{"compound": "monoclinic ordered PtSe0.5S1.5", "space_group": "C2/m", "method": "r²SCAN + spin-orbit coupling", "remark": "The undoped crystal's own electrons and holes change the coefficient by 10 μV/K or more up to 10¹⁹ per cm³ at 900 K, and the second set's often at heavier doping and lower temperature too. Those values, of which some even have their sign reversed, hang on the gap, and on giving electrons and holes the same relaxation time. r2SCAN usually makes a gap too narrow. HSE06 gives these bands a gap of 1.45 eV", "σ/τ at zero doping and T = 600 K [×10¹⁸ per Ω m s]": 0.0016, "σ/τ at zero doping and T = 900 K [×10¹⁸ per Ω m s]": 0.064}
{"compound": "NaTl-type NaIn", "method": "HSE06 + spin-orbit coupling", "σ/τ at zero doping and T = 300 K [×10¹⁸ per Ω m s]": 170, "σ/τ at zero doping and T = 600 K [×10¹⁸ per Ω m s]": 180, "σ/τ at zero doping and T = 900 K [×10¹⁸ per Ω m s]": 180}